r²SCAN+rVV10 gives a film of tetragonal RuO2 (110) on trigonal ZrSe2 (0001) (remark: this method failed a lab check: work of separation) a work of separation of 0.36 J/m².
r²SCAN+rVV10 gives a film of orthorhombic Ni2Si (101) on rhombohedral RbLaSe2 (0001) (remark: this method failed a lab check: work of separation) a work of separation of 0.33 J/m².
r²SCAN+rVV10 gives R-3m KPrO2(0001) on P63/mmc GaS(0001) a work of separation of 0.246 J/m², a shortest distance across of 3.49 Å and an interface dipole of -2.24 eV.
r²SCAN+rVV10 gives a film of cubic RuAl (110) on hexagonal Hf3Al3C5 (0001) a work of separation of 3.67 J/m², a shortest distance across of 2.49 Å and a contact potential of 1.59 eV.
r²SCAN+rVV10 predicts that a film of rhombohedral GeSb2Te4 (0001) on tetragonal CaCrO4 (100) has a work of separation of 0.31 J/m², a shortest distance across of 3.07 Å and an interface dipole of -0.67 eV.
r²SCAN+rVV10 predicts that a film of tetragonal CuBSe2 (101) on rhombohedral Ba3V2O8 (01-12) has a work of separation of 0.683 J/m², a shortest distance across of 1.89 Å and an interface dipole of 1.47 eV.
r²SCAN+rVV10 predicts that a film of orthorhombic WTe2 (001) on hexagonal Hf5Si3 (10-11) has a work of separation of 1.24 J/m², a shortest distance across of 2.68 Å and a contact potential of 0.986 eV.
r²SCAN+rVV10 predicts that a film of tetragonal Ta3B2 (100) on tetragonal TiAlN2 (001) [rock salt (100)] has a work of separation of 2.79 J/m², a shortest distance across of 2.10 Å and a contact potential of 1.66 eV.
r²SCAN+rVV10 gives P63/mmc MoS2(0001) on P21/c La2SiO5(010) a work of separation of 0.37 J/m², a shortest distance across of 2.62 Å and an interface dipole of 0.18 eV.
r²SCAN+rVV10 gives a film of tetragonal Sn (100) on monoclinic Nb2Se3 (10-1), fit 2 a work of separation of 0.511 J/m², a shortest distance across of 2.98 Å and a contact potential of -0.694 eV.
r²SCAN+rVV10 predicts that P-3m1 MgI2(0001) on P63/mmc K3P(10-10), fit 2 has a work of separation of 0.141 J/m², a shortest distance across of 3.42 Å and an interface dipole of 0.710 eV.
r²SCAN+rVV10 predicts that a film of hexagonal TaSi2 (0001) on monoclinic Pt3Si (11-1) has a work of separation of 3.95 J/m², a shortest distance across of 2.31 Å and a contact potential of -1.05 eV.
r²SCAN+rVV10 gives Im-3m Cr(100) on Pm-3m BaMoO3(100) a work of separation of 4.86 J/m², a shortest distance across of 1.92 Å and a contact potential of 0.576 eV.
r²SCAN+rVV10 predicts that the CuAu (101)/FeSi-structured RhSi (110) interface has a work of separation of 2.58 J/m², a work of adhesion (at most twice the metal's surface energy) of 2.58 J/m², a contact angle of 33 degrees and a spacing of 1.65 Å.
r²SCAN+rVV10 predicts that a film of hexagonal Hf5Al3N (10-10) on orthorhombic P (010) (remark: this method failed a lab check: work of separation) has a work of separation of 1.83 J/m².
r²SCAN+rVV10 gives a film of orthorhombic AlInN2 (010) [wurtzite (10-10)] on hexagonal ZnO (10-10) a work of separation of 3.25 J/m², a shortest distance across of 1.98 Å and an interface dipole of -0.510 eV.
r²SCAN+rVV10 predicts that Pm-3m CoAl(110) on P-4m2 AlGaAs2(100) [zincblende (110)] (remark: this method failed a lab check: work of separation) has a work of separation of 2.09 J/m².
r²SCAN+rVV10 predicts that a film of cubic Ag (100) on cubic GaAs (100), fit 2 (remark: this method failed a lab check: work of separation) has a work of separation of 1.21 J/m².
r²SCAN+rVV10 gives P21/c ZrO2(11-1) on C2/c BiO2(11-1) a work of separation of 0.903 J/m², a shortest distance across of 2.11 Å and an interface dipole of 0.570 eV.
r²SCAN+rVV10 predicts that Fm-3m MgO(100) on P3121 BaZnO2(10-12), fit 2 has a work of separation of 0.940 J/m², a shortest distance across of 2.01 Å and an interface dipole of 0.448 eV.
r²SCAN+rVV10 gives a film of cubic Al (111) on cubic K2Te (111) (remark: this method failed a lab check: work of separation) a work of separation of 0.341 J/m².
r²SCAN+rVV10 predicts that a film of orthorhombic CdP2 (100) on tetragonal In2S3 (001) has a work of separation of 0.54 J/m², a shortest distance across of 2.61 Å and an interface dipole of -0.40 eV.
r²SCAN+rVV10 predicts that P-3m1 SiTe2(01-11) on Fm-3m CaO(100) (remark: this method failed a lab check: work of separation) has a work of separation of 0.26 J/m².
r²SCAN+rVV10 predicts that a film of tetragonal HfO2 (001) on cubic HgF2 (100) has a work of separation of 1.99 J/m², a shortest distance across of 2.10 Å and an interface dipole of 0.124 eV.